Calculated properties

With hybrid DFT (HSE06), we obtain for IrNiCu2 (space group Pmm2) a calculated energy gap of 0.00 eV.

Calculations on Cs2Li2SnI6 (space group C2/m, monoclinic) with r2SCAN+rVV10 yield a calculated energy gap of 2.74 eV.

Calculations on K2Zn3SnAs4 (space group Cm, monoclinic) with hybrid DFT (HSE06) yield a calculated energy gap of 0.23 eV.

Calculations on FeTiO3 (space group P1, triclinic) with GW (G0W0@r2SCAN) yield a calculated energy gap of 1.07 eV.

With hybrid DFT (HSE06), we obtain for ZnIn4P4S (space group R3m, rhombohedral) a calculated energy gap of 1.38 eV.

With hybrid DFT (HSE06), we obtain for C26H32Cd2N6O12 (space group P-1) a calculated energy gap of 4.64 eV.

With DFT (LDA), we obtain for In5AlAs3Bi3 (space group P3m1) (-3% uniaxial strain along [11-20]) a calculated energy gap of 0.00 eV.

With hybrid DFT (HSE06), we obtain for AgCuIrO4 (space group Imma, orthorhombic) a calculated energy gap of 0.16 eV.

With hybrid DFT (HSE06), we obtain for NbMnCoGa (space group I-4m2, tetragonal) a calculated energy gap of 0.00 eV.

Calculations on AgZn3Ga3 (space group P63/m, hexagonal) with DFT (r2SCAN) yield a calculated energy gap of 0.00 eV.

With DFT (r2SCAN), we obtain for Ba2Cu3O5 (space group Cmmm) a calculated energy gap of 0.00 eV.

Calculations on In2Te3 (space group Imm2, orthorhombic) with hybrid DFT (HSE06) yield a calculated energy gap of 0.93 eV. Experimentally, In2Te3 (F-43m) has a band gap of 1.2 eV.